{"formula": "Cu5LaBa2S6", "sg": "C2/m", "xc": "r²SCAN", "effective LO phonon energy ħω_LO [meV]": 27}
{"formula": "Ag2BaSiSe2S2", "sg": "C2", "xc": "r²SCAN+rVV10 and r²SCAN", "effective LO phonon energy ħω_LO [meV]": 21}